DFT results

* In4SeS3 (P3m1): r2SCAN+D3(BJ) unit cell volume 217.9 Å³, number of atoms in the cell 8
* Al2InSi3C3N3 (P31m): PBE0 volume of the unit cell 131.8 Å³, number of atoms in the cell 12, volume per atom 10.98 Å³
* Ga2Al2SnO8 (C2/m): PET-OMAD-S (machine-learned potential) unit-cell volume 286.2 Å³, number of formula units Z 2
* NiPtCo2Si4 (#6): DFT-PBE unit cell volume 102.2 Å³, number of formula units Z 1
* chalcopyrite CaGeN2: r2SCAN+rVV10 unit cell volume (16 atoms) 207.8 Å³
* Bi3Te (#25): r2SCAN+rVV10 cell volume V (Z = 1) 134.9 Å³
* Sn3GeS8 (#121): PET-OMat-S+D3(BJ) (machine-learned potential) unit-cell volume 585.9 Å³, number of formula units Z 2
* La3PSe2 (#12): DFT-HSE06 volume of the unit cell (Z = 2) 334.7 Å³
* Y2AsTe (R-3m): DFT-PBEsol volume of the unit cell (hexagonal axes) 311.2 Å³, number of atoms in the cell 12, volume per atom 25.93 Å³
* RbIrO3 (P63/mmc): DFT-r2SCAN unit cell volume 495.9 Å³, number of atoms in the cell 30
* FeAg2O4 (#227): r2SCAN+rVV10 unit cell volume (Z = 8) 691.6 Å³
* In2ZrF6 (Pnnm): DFT-PBE volume of the conventional unit cell 490.7 Å³, number of formula units Z 2
* In2Ca2O5 (#121): MACE-MPA-0 (machine-learned potential) cell volume 275.6 Å³, number of formula units Z 2
* ZnSnPBi (Pmm2): DFT-r2SCAN unit cell volume (4 atoms) 112.6 Å³
* RaMnO2 (C2/c): r2SCAN+U unit cell volume 582.7 Å³, number of atoms in the cell 32
* Hg4MgSeS4 (#82): DFT-r2SCAN unit-cell volume 518.8 Å³, number of atoms in the cell 20
* LiNbO2 (P63/mmc): LDA+U conventional cell volume (8 atoms) 73.11 Å³, volume per atom 9.139 Å³
* α-AgGaO2 (R-3m): PBEsol, at 300 K with vibrations, on the crystal relaxed again in that volume of the unit cell (hexagonal axes, 12 atoms) 144.7 Å³, volume per atom 12.06 Å³
* Sn3RuLa (#107): PET-OMat-S (machine-learned potential) volume of the unit cell 257.3 Å³, number of formula units Z 2, volume per atom 25.73 Å³
* Ga3AlP2As2 (Pmm2): DFT-PBEsol unit cell volume 171.3 Å³, number of formula units Z 1, volume per atom 21.41 Å³
* B1 ZnSe: DFT (LDA) cell volume V 141.3 Å³, number of atoms in the cell 8
* CdZnSe2 (R3m): PET-MAD-S 1.6 (machine-learned potential) volume of the unit cell (hexagonal axes) 308.3 Å³, number of formula units Z 3
* InZnAg3 (#2): DFT-r2SCAN unit-cell volume (10 atoms) 176.3 Å³
* EuSiF6 (#132): r2SCAN+rVV10 unit cell volume 198.2 Å³, number of formula units Z 2, volume per atom 12.39 Å³